First-principles data

tetragonal GaAl4N5 (gallium aluminum nitride) in I4/m, at 16 GPa by DD-r2SCANH => calculated Eg^dir 6.517 eV
rhombohedral Mo2SSe2Te in R3m, +2.4% biaxial strain in the (0001) plane, other dimensions held by r2SCAN+D3(BJ) (remark: doubtful: the gap is so narrow that the bands may be crossed or inverted) => calculated Eg^dir 0.474 eV